DFT (PBEsol) run on Mg3La3Pt2Pd (P-62m, hexagonal), biaxial ε_∥ = -0.5%, (0001) plane finished: electronic density of states near the Fermi level (within about 0.2 eV) = 0.720 states/eV per atom, E_strain = 0.292 meV per atom, average in-plane stress (tensile positive) = -0.401 GPa
rev-vdW-DF2 run on WPd3 (Pmmn) finished: electronic density of states near the Fermi level (within about 0.2 eV) = 0.640 states/eV per atom
r2SCAN+rVV10 run on TaSn2S2Se4 (C2/m) finished: electronic density of states near the Fermi level (within about 0.2 eV) = 0.185 states/eV per atom
TPSS run on W4NbMo5 (P4/mmm, tetragonal), in the unit cell of Ta4NbMo5 (remark: doubtful) finished: electronic density of states near the Fermi level (within about 0.2 eV) = 0.603 states/eV per atom
DFT-LDA run on Al3BN2Sb2 (Pm, monoclinic), in the unit cell of Ga3BN2Sb2 finished: electronic density of states near the Fermi level (within about 0.2 eV) = 0.239 states/eV per atom
PBEsol+SOC run on FeAu7 (Fm-3m, cubic) (remark: not the ground state) finished: electronic density of states near the Fermi level (within about 0.2 eV) = 0.931 states/eV per atom, maximum local spin moment = 3.080 Bohr magnetons, largest absolute orbital contribution to an atom's magnetic moment = 0.029 Bohr magnetons
r2SCAN meta-GGA run on LaRhAl4Si2 (P4/mmm, tetragonal) finished: electronic density of states near the Fermi level (within about 0.2 eV) = 0.288 states/eV per atom
HSE03 run on Li8Al (I4/mmm, tetragonal), in the unit cell of Ag8Al (remark: doubtful) finished: electronic density of states near the Fermi level (within about 0.2 eV) = 0.339 states/eV per atom
DFT (PBEsol) run on ordered W0.5Mo0.5Pd2 (P4/mmm, tetragonal), (101)-oriented surface, 10.6 Å slab finished: electronic density of states near the Fermi level (within about 0.2 eV) = 0.771 states/eV per atom
DFT (PBEsol) run on V4Os3Co (P4/mmm, tetragonal) finished: electronic density of states near the Fermi level (within about 0.2 eV) = 1.165 states/eV per atom, spin polarization near E_F = -5.89 %, maximum local spin moment = 1.020 Bohr magnetons
LDA+SOC run on ZrNbSe2Te2 (P-3m1, trigonal) finished: electronic density of states near the Fermi level (within about 0.2 eV) = 0.706 states/eV per atom
DFT (PBEsol) run on MnFe2Co2 (Fmm2, orthorhombic), shear strain of +3.38% between the [010] and [001] directions finished: electronic density of states near the Fermi level (within about 0.2 eV) = 1.259 states/eV per atom, spin polarization near E_F = -5.59 %, maximum local spin moment = 2.573 Bohr magnetons, E_strain = 2.007 meV per atom, shear stress = 1.711 GPa
LDA (VWN)+SOC run on La2Rh3Zn (R-3m, rhombohedral) finished: electronic density of states near the Fermi level (within about 0.2 eV) = 0.488 states/eV per atom
DFT-LDA run on Cu3AsSe4 (P-43m, cubic), at 0.5 GPa finished: electronic density of states near the Fermi level (within about 0.2 eV) = 0.399 states/eV per atom
LAK run on TaNi6Cd (P4/mmm, tetragonal), -3% (001) biaxial strain, out-of-plane dimension fixed finished: electronic density of states near the Fermi level (within about 0.2 eV) = 0.819 states/eV per atom, E_strain = 26.48 meV per atom, average in-plane stress (tensile positive) = -12.54 GPa
r2SCAN meta-GGA run on Sc3As2S (P-3m1, trigonal), biaxial ε_∥ = +2.4%, (0001) plane finished: electronic density of states near the Fermi level (within about 0.2 eV) = 0.318 states/eV per atom, E_strain = 12.27 meV per atom, average in-plane stress (tensile positive) = 4.042 GPa
HSEsol run on Au3Cu2 (P-3m1, trigonal), uniaxially strained by +3.6% along [11-20] finished: electronic density of states near the Fermi level (within about 0.2 eV) = 0.234 states/eV per atom
DFT (PBEsol) run on ScZr8 (P6/mmm, hexagonal) finished: electronic density of states near the Fermi level (within about 0.2 eV) = 0.692 states/eV per atom, G_VRH = 52.11 GPa, E_VRH = 132.6 GPa, c11 = 178.9 GPa, c12 = 67.23 GPa, c13 = 43.26 GPa
DFT (PBEsol) run on RhSb (Pnma) finished: electronic density of states near the Fermi level (within about 0.2 eV) = 0.397 states/eV per atom
TM run on Ta4Mo3 (C2/m, monoclinic) finished: electronic density of states near the Fermi level (within about 0.2 eV) = 0.725 states/eV per atom
vdW-DF2 run on IrB, (11-20) film, about 14 Å thick, with Rh for the outermost Ir finished: electronic density of states near the Fermi level (within about 0.2 eV) = 0.474 states/eV per atom
WC run on PtAu (Pm-3m) finished: electronic density of states near the Fermi level (within about 0.2 eV) = 0.794 states/eV per atom, mean magnitude of the group velocity on the Fermi surface = 4.290 10⁵ m/s
HSE06 hybrid DFT run on WIrCuAl3 (P2/m, monoclinic) finished: electronic density of states near the Fermi level (within about 0.2 eV) = 0.352 states/eV per atom
AM05 run on Ba5In (P4/mmm, tetragonal), +2.4% (100) biaxial strain, out-of-plane dimension fixed finished: electronic density of states near the Fermi level (within about 0.2 eV) = 1.489 states/eV per atom